Calculated properties

Calculations on LaAsO$_{4}$ [I4$_{1}$/a, No. 88] with GW (G0W0 from r2SCAN) yield a Z factor at the valence band edge of 0.78 and a spectral weight of the quasiparticle peak at the CBM of 0.81.
With GW (G0W0 from HSE06), we obtain for Cu$_{2}$HgSnSe$_{2}$S$_{2}$ [C2, No. 5] a Z factor at the valence band edge of 0.71 and a spectral weight of the quasiparticle peak at the CBM of 0.75.
Calculations on stannite Cu$_{2}$CdGeTe$_{4}$ with GW (G0W0 from HSE06) yield a Z factor at the valence band edge of 0.75 and a spectral weight of the quasiparticle peak at the CBM of 0.77.
With GW (G0W0 from r2SCAN), we obtain for Hf2Ni2InBi [I-42d] a Z factor at the valence band edge of 0.76 and a spectral weight of the quasiparticle peak at the CBM of 0.72.
Calculations on IrGeAs [P2$_{1}$/c, No. 14] with GW (G0W0 from HSE06) yield a Z factor at the valence band edge of 0.80 and a spectral weight of the quasiparticle peak at the CBM of 0.78.
With GW (G0W0 from r2SCAN), we obtain for Sr2CuWO6 [I4/m] a Z factor at the valence band edge of 0.67 and a spectral weight of the quasiparticle peak at the CBM of 0.66.
With GW (G0W0 from r2SCAN), we obtain for AuCrSe$_{2}$ [R-3m, No. 166] a Z factor at the valence band edge of 0.77 and a spectral weight of the quasiparticle peak at the CBM of 0.70.
With GW (G0W0 from r2SCAN), we obtain for MgCd$_{2}$O$_{3}$ [Cmc2$_{1}$, No. 36] a Z factor at the valence band edge of 0.73, a spectral weight of the quasiparticle peak at the CBM of 0.81, a calculated SOC-corrected band gap of 2.54 eV and a calculated E$_{g}$^dir (with SOC) of 2.54 eV.
With GW (G0W0 from r2SCAN), we obtain for Ta2VO6 [P42/mnm] a Z factor at the valence band edge of 0.59 and a spectral weight of the quasiparticle peak at the CBM of 0.74.
Calculations on ordered CdTe$_{0.875}$Se$_{0.125}$ [F-43m, No. 216] with GW (G0W0 from r2SCAN) yield a Z factor at the valence band edge of 0.77, a spectral weight of the quasiparticle peak at the CBM of 0.79 and a calculated SOC-corrected band gap of 1.35 eV.
With GW (G0W0 from r2SCAN), we obtain for Y$_{3}$CuSiS$_{7}$ [P6$_{3}$, No. 173] a Z factor at the valence band edge of 0.75 and a spectral weight of the quasiparticle peak at the CBM of 0.80.